Calculated properties

Within HISS, the (100) surface of CuSn2GaO4 (space group C2/m) (5.6 Å film) (remark: doubtful: it includes the strain energy of another functional's geometry) is found to have a surface energy γ of 0.2 J m-2.

A (1 1 0) slab of ScZr<sub>4</sub>In<sub>5</sub> (space group P4/mmm) (slab thickness = 8.8 Å) was studied in PET-OMat-S (machine-learned potential), where its surface energy γ equals 1.1 J m-2.